We ran DFT-r2SCAN on AlCu5 in Pmmn and found that its crystallographic density Dx is 8.05 g cm⁻³, its formation energy ΔEcp relative to the most competing phases is 1 meV atom⁻¹, its E_coh is 3.98 eV/atom and its DOS at EF is 0.28 per eV per atom.